Simulation summary

With DFT (PBE), we obtain for orthorhombic Pt3Zn3AlPb in Amm2, No. 38 a cell volume (Z = 2) of 270.3 Å³.